Computed values

* V₂La₃N₆ in I4/mmm: r²SCAN vibrational entropy (50 K) 14 J/(mol K), vibrational entropy (100 K) 58 J/(mol K), vibrational entropy (200 K) 152 J/(mol K), vibrational entropy (298 K) 232 J/(mol K), vibrational entropy (600 K) 400 J/(mol K), vibrational entropy (1000 K) 535 J/(mol K)
* monoclinic MoRb₂O₄: r²SCAN vibrational entropy (50 K) 37.1 J/(mol K), vibrational entropy (100 K) 90.3 J/(mol K), vibrational entropy (200 K) 166.6 J/(mol K), vibrational entropy (298 K) 219.8 J/(mol K), vibrational entropy (600 K) 326.9 J/(mol K), vibrational entropy (1000 K) 411.6 J/(mol K)
* Zr₃Sc₄O₁₂ in P-1: r²SCAN vibrational entropy (50 K) 15 J/(mol K), vibrational entropy (100 K) 66 J/(mol K), vibrational entropy (200 K) 205 J/(mol K), vibrational entropy (298 K) 332 J/(mol K), vibrational entropy (600 K) 618 J/(mol K), vibrational entropy (1000 K) 847 J/(mol K)
* Ca₂BN₂H in Pnma: r²SCAN vibrational entropy (50 K) 4.8 J/(mol K), vibrational entropy (100 K) 22.8 J/(mol K), vibrational entropy (200 K) 64.2 J/(mol K), vibrational entropy (298 K) 99.6 J/(mol K), vibrational entropy (600 K) 179.4 J/(mol K), vibrational entropy (1000 K) 247.8 J/(mol K)